triclinic Hg2Te3Tl6 [P-1, #2] by r²SCAN+rVV10 -> energy above hull 64 meV/atom, cohesive energy 2.32 eV/atom, states at Fermi level 0.09 per eV per atom, unenhanced Sommerfeld coefficient 2.3 mJ/(mol K²), density 9.31 g/cm³, formation energy with spin-orbit coupling -0.174 eV/atom
tetragonal Rh2SrV [P4/mmm, #123] by r2SCAN meta-GGA -> energy above hull 149 meV/atom, cohesive energy 4.54 eV/atom, states at Fermi level 0.51 per eV per atom, unenhanced Sommerfeld coefficient 4.80 mJ/(mol K²), density 8.06 g/cm³
Al4Se3S2 [C2/m], element: Al by a learned potential, harmonic, at constant volume, without any electrons' part, on a structure that the potential relaxed and DFT didn't -> harmonic heat capacity at 298 K by a learned potential 205.2 J/(mol K)
rhombohedral perovskite CuLaO3, uniaxial [0001] strain of -2.4% by PBEsol+DMFT -> electronic heat capacity coefficient γ 3.670 mJ/(mol K²)